When Mg2CrN3 [Cmc21] is calculated with r2SCAN meta-GGA, the b-axis hole effective mass is 4.7 m₀, the hole mass parallel to the c-axis is 4.8 m₀ and the hole effective mass along the a axis is 4.9 m₀.